Calculated properties

- Mn$_{2}$HfO$_{6}$ (P$\bar{3}$1m), temperature: 300: Boltzmann equation in r²SCAN+U r2SCAN+U BTE mode-averaged phonon linewidth normalized by frequency at 300 K 0.70 %, coherence fraction κ$_{C}$/κ$_{L}$ at 300 K (r2SCAN+U, BTE) 1.00 %